Crystal & Space group & Functional & Result \\
\hline
BaRu$_{2}$Ge$_{2}$ & Fddd & r2SCAN & nearest neighbours (Ru–Ge) 2.40 Å; nearest neighbours (Ba–Ge) 3.42 Å \\
La$_{2}$Mg$_{16}$Zn & R3m & r2SCAN & states at the Fermi level per eV per atom of its element (La 5d) 1.18; states at the Fermi level per eV per atom of its element (La 4f) 0.097; states at the Fermi level per eV per atom of its element (Zn 3d) 0.003 \\